DFT results

HSE06 with spin-orbit coupling where it matters, averaged at 300 K, over all directions predicts that Cd1 Cu2 S2 Sn1 Te2 in Fmm2 has an average hole effective mass (HSE06) of 0.44 m0.